DFT results

When KTa14Nb8Bi4 in P4/mmm is calculated with r2SCAN, the Wulff-shape surface energy Σγ_hkl A_hkl/ΣA_hkl is 0.61 J m-2, the fractional area of the dominant set of symmetry-equivalent faces on the Wulff polyhedron is 76 %, the flatness of the Wulff construction is 5.66, the elongation of the equilibrium crystal shape is 1, the sphericity of the Wulff shape is 0.58 and the 5 nm particle formation energy is 0.118 eV per atom.
We ran r²SCAN+rVV10 on Th2HfO6 in No. 71 and found that its Wulff-shape surface energy Σγ_hkl A_hkl/ΣA_hkl is 1.08 J m-2, its fractional area of the dominant set of symmetry-equivalent faces on the Wulff polyhedron is 55 %, its flatness of the Wulff construction is 1.06, its elongation of the equilibrium crystal shape is 1.08, its sphericity of the Wulff shape is 0.84 and its 5 nm particle formation energy is -3.884 eV per atom.